DFT results

[PET-OMat-S (machine-learned potential)] ZnTa₂O₆ (space group #136): conventional cell volume (Z = 2) = 213.6 Å³
[r²SCAN] In₄S₄TeSe (space group #12): volume of the unit cell (20 atoms) = 521.4 Å³
[PET-OMat-S (machine-learned potential)] RuCo₃ (space group #166): unit cell volume (hexagonal axes) = 141.9 Å³, number of atoms in the cell = 12
[HSE06] MgCd₂ZnTe₄ (space group #8): unit cell volume = 533.6 Å³, number of atoms in the cell = 16, volume per atom = 33.35 Å³
[r²SCAN] Nb₂Co (space group #140): cell volume V = 184.8 Å³, number of formula units Z = 4
[r²SCAN] NbTa₂NiAl₈ (space group #69): cell volume (Z = 8) = 1479 Å³, volume per atom = 15.40 Å³
[r²SCAN] CuAg₈In₂ (space group #12): unit cell volume (Z = 2) = 388.5 Å³
[PBE] FePt2Ni4 (space group R-3m): unit cell volume (hexagonal axes) = 267.9 Å³, number of formula units Z = 3